First-principles data

Within PBE+D3(BJ), Mo₄S₃Se₂Te₃ (P3m1) is found to have a unit cell volume (12 atoms) of 243.2 Å³. MoTi₅CN₅ (P3m1) was studied in SevenNet-0 (machine-learned potential), where its unit cell volume (12 atoms) equals 117.6 Å³.